{"formula": "amorphous Hf66Al34 oxide", "xc": "r2SCAN+rVV10", "remark": "a learned potential made the glass; this method failed its lab check; its conductivities tend to be low", "thermal conductivity (Allen-Feldman, 600 K) [W m-1 K-1]": 1.04}
{"formula": "HfTiO₄", "sg": "P2₁2₁2", "case": "mobile electrons", "xc": "HSE06+SOC", "Seebeck coefficient S at room temperature and doping concentration 1e+18 cm⁻³ [μV/K]": -734, "Seebeck coefficient S at room temperature and doping concentration 1e+19 cm⁻³ [μV/K]": -536, "Seebeck coefficient S at room temperature and doping concentration 1e+20 cm⁻³ [μV/K]": -340, "Seebeck coefficient S at room temperature and doping concentration 1e+21 cm⁻³ [μV/K]": -160}